Calculated properties

* BaPt2Al3 (space group Cmcm): r2SCAN shear modulus μ 54.0 GPa, Young's modulus 138 GPa, Poisson's ratio σ 0.28, volumetric mass density 8.40 g/cm³, bulk modulus −V(∂P/∂V) 103 GPa, universal anisotropy 0.65
* Ta3GaN (space group Cmcm, orthorhombic): r2SCAN reflectance at a wavelength of 450 nm 52 %, reflectance at a wavelength of 550 nm 55 %, reflectance at a wavelength of 633 nm 56 %, reflectance at a wavelength of 650 nm 56 %